Task: estimate the r²SCAN+rVV10 with HSE06 band edges result for a substitutional fluorine impurity at the oxygen site in TeO₂ (#15) (remark: further charges may be stable).
Answer: zero phonon line (hole capture at charge -1) 2.42 eV, relaxation energy (hole capture at charge -1) 0.85 eV, mean phonon energy (hole capture at charge -1) 39 meV, classical barrier to nonradiative capture (hole capture at charge -1) 0.73 eV, emission peak if radiative (hole capture at charge -1) 1.57 eV and emission width at 300 K (hole capture at charge -1) 0.54 eV

Q: What does r2SCAN meta-GGA give for strontium calcium iridium oxide (Sr₂CaIrO₆) (#14)?
A: The rms displacement at 298 K (Ir, a) is 0.056 Å, the rms displacement at 298 K (Ir, b) is 0.056 Å, the rms displacement at 298 K (Ir, c) is 0.057 Å, the rms displacement at 298 K (O, a) is 0.092 Å, the rms displacement at 298 K (O, b) is 0.093 Å and the rms displacement at 298 K (O, c) is 0.094 Å.

Task: estimate the r2SCAN meta-GGA result for Cm₆TeO₁₂ (#148).
Answer: distance to the next valence band of its spin 0.00 eV

Q: What does r²SCAN+rVV10 give for a-Zr₀.₅₇Mg₀.₄₃O₁.₅₇ (remark: a learned potential made the glass)?
A: The mean Born charge (Mg) is 2.11 e, the mean Born charge (O) is -2.35 e and the mean Born charge (Zr) is 4.88 e.

Task: estimate the r2SCAN meta-GGA result for a neutral hydrogen monovacancy in BaHSI (#186) (32-atom simulation cell) (remark: doubtful: differences from other cells or methods may come from unequal k-meshes, smearings or other settings).
Answer: largest spin moment on one atom 0.791 μB

Task: estimate the r2SCAN meta-GGA result for GaAl3N3As (P3m1).
Answer: density of states within about 0.2 eV of the Fermi level 0.085 states/eV per atom

Q: What does the study of a defect (r²SCAN, against HSE06's band edges) give for interstitial Br in PdGe64 (R-3m)?
A: The defect's formation energy in mid-gap, under the growth that favours it is 3.56 eV and the interstitial's formation energy in mid-gap, from its element is 2.48 eV.

Q: What does r²SCAN+rVV10 give for Pbcn FeAl3Si2(001) on R-3m RbDyO2(0001)?
A: The shortest distance across is 3.62 Å and the interface dipole is 3.18 eV.

Task: estimate the r²SCAN+rVV10 result for C₁₀H₇BrClNO (#2).
Answer: quadrupole coupling size (N) 4.09 MHz, highest NQR line (N) 3.08 MHz, field gradient Vzz (Br) 71.6 ×10²¹ V/m², field gradient's asymmetry (Br) 0.03, quadrupole coupling size (Br) 534 MHz and highest NQR line (Br) 267 MHz

Task: estimate the r2SCAN meta-GGA result for barium hafnium oxide (Ba₃Hf₂O₇) (#139).
Answer: bulk modulus 135 GPa

Task: estimate the r2SCAN meta-GGA result for cesium potassium plutonium oxide (Cs₂K₂PuO₆) (#12).
Answer: field gradient Vzz (Cs) -11.6 ×10²¹ V/m², field gradient's asymmetry (Cs) 0.72, quadrupole coupling size (Cs) 0.960 MHz, highest NQR line (Cs) 0.194 MHz, field gradient Vzz (K) 3.31 ×10²¹ V/m² and field gradient's asymmetry (K) 0.22

Task: estimate the EV93 result for AcZn2PAsN3 (Cm) (remark: doubtful).
Answer: hole mass (harmonic mean over directions) 0.395 m_e

Task: estimate the r2SCAN meta-GGA result for amorphous Co₄₅Zr₅₅ alloy (remark: a learned potential made the glass).
Answer: density 7.46 g/cm³

Q: What does v2-sregTM give for the Mg-Rh-Zn compound MgRhZn (#38)?
A: The density of states within about 0.2 eV of the Fermi level is 0.259 states/eV per atom.

Q: What does GGA-PBEsol give for indium tin oxide (In₄SnO₈) (#12) (ε_[001] = -1.6%, uniaxial)?
A: The lowest optical phonon at the zone centre (negative if imaginary) is 60.77 cm⁻¹.

Q: What does r2SCAN meta-GGA give for the (100) surface of Th-Cd compound Th₆Cd₂₃ (#225) (remark: perhaps lowered by a distortion)?
A: The surface energy is 0.91 J/m².